| Crystal | Symmetry | Case | Method | Remark | κ_L ∥ a (within one 100 nm grain) [W m-1 K-1] | Lattice thermal conductivity along the b axis within a single 100 nm grain [W m-1 K-1] | c-axis lattice thermal conductivity of a single 100 nm grain [W m-1 K-1] |
|---|---|---|---|---|---|---|---|
| ScYCF₂ | P3m1 | 300 K | r²SCAN | - | 4.4 | 4.4 | 2.6 |
| Ba₂SiTe₂S₂ | P2₁/m | 300 K | r2SCAN+rVV10 | - | 0.84 | 1.5 | 0.92 |
| ZnHfN2 | P3m1 | at 600 K | r²SCAN | - | 3.8 | 3.8 | 2.0 |
| DyNaSe₂ | R3̄m | 600 K | r2SCAN+rVV10 | - | 2.0 | 2.0 | 0.69 |
| Al₂SiSe | I4̄2d | 600 K | r²SCAN | - | 5.2 | 5.2 | 4.6 |
| Ga₂BaGe₂O₈ | P2₁/c | 300 K | r²SCAN | - | 1.8 | 1.7 | 1.5 |
| ZnPr₂BaO₅ | I4/mcm | 600 K | r²SCAN | - | 1.5 | 1.5 | 1.6 |
| InNaSi₂O₆ | C2/c | 600 K | r²SCAN | - | 1.7 | 1.6 | 3.5 |
| Sr₂BN₂F | Pnma | 300 K | r²SCAN | - | 2.0 | 3.5 | 1.5 |
| La₂OSe₂ | P2₁/c | 300 K | r²SCAN | - | 1.4 | 1.9 | 1.8 |
| RuGa2 | Fddd | at 600 K | r²SCAN | - | 2.6 | 2.2 | 4.1 |
| InYBa₂S₅ | Cmc2₁ | 300 K | r2SCAN+rVV10 | - | 2.9 | 0.79 | 1.1 |
| SrGeOS | Pbcm | 300 K | r²SCAN | - | 1.2 | 2.2 | 6.6 |
| Mg4GeSi | P4/mmm | at 300 K | r²SCAN | - | 5.6 | 5.6 | 5.1 |
| Ba₇GeB₆O₁₈ | R3̄ | 600 K | r²SCAN | - | 0.79 | 0.79 | 0.85 |
| Al₂CuO₄ | Cm | 300 K | r²SCAN | - | 3.5 | 3.4 | 2.5 |
| MgFeIrO6 | P-31c | at 600 K | r2SCAN+U | metallic, and in good metals electrons carry most of the heat; the lattice part leaves out scattering by electrons, so may be too high | 2.4 | 2.4 | 2.2 |
| MnZn₂Se₃ | Cc | 300 K | r²SCAN | - | 5.3 | 4.8 | 5.3 |
| MgNiF4 | I41md | at 600 K | r2SCAN+U | - | 4.9 | 4.9 | 6.7 |
| Mg₅CaP₄ | P3̄m1 | 300 K | r²SCAN | - | 2.5 | 2.5 | 2.1 |
| Ba2ZnS2F2 | P-4m2 | at 300 K | r²SCAN | - | 3.0 | 3.0 | 1.5 |
| MgPbO₃ | R3c | 300 K | r²SCAN | - | 5.4 | 5.4 | 6.2 |
| Ca3Mg2Cu2As4 | P-3m1 | at 300 K | r²SCAN | - | 3.6 | 3.6 | 1.5 |
| WIn₂O₆ | P4₂/mnm | 600 K | r²SCAN | - | 4.4 | 4.4 | 4.2 |